DFT results

r²SCAN predicts that LiCrSe$_2$ [R-3m] has a magnetic moment of 0.75 Bohr magnetons per atom. r²SCAN gives CuTi$_2$O$_2$(PO$_4$)$_2$ [P2$_1$/c] a magnetic moment of 0.07 Bohr magnetons per atom. r²SCAN gives perovskite CaTcO$_3$ a magnetic moment of 0.00 Bohr magnetons per atom. mBEEF predicts that Mn$_2$Ge [P6$_3$/mmc] (-3% uniaxial strain along [0001]) has a magnetic moment of 2.08 Bohr magnetons per atom. r²SCAN gives Fe$_4$CoNi$_3$ [P4/mmm] a magnetic moment of 1.89 Bohr magnetons per atom. optPBE-vdW predicts that paramontroseite VO2 [Pnma] (+1% biaxial strain in the (001) plane) has a magnetic moment of 0.33 Bohr magnetons per atom. r²SCAN gives Mn$_2$Rh$_3$Si [Cmmm] a magnetic moment of 1.55 Bohr magnetons per atom. r²SCAN predicts that Hf3Fe2Ni [P4/mmm] has a magnetic moment of 0.24 Bohr magnetons per atom. r2SCAN+U gives CrV(P$_2$O$_7$)$_2$ [P1] a magnetic moment of 0.15 Bohr magnetons per atom. r²SCAN predicts that ZrMnPt$_2$ [I-4m2] has a magnetic moment of 0.96 Bohr magnetons per atom. r²SCAN predicts that Ba2ZnSbO6 [R-3m] has a magnetic moment of 0.00 Bohr magnetons per atom. r2SCAN+rVV10 predicts that Co$_2$Al$_2$S$_5$ [Pc] has a magnetic moment of 0.00 Bohr magnetons per atom.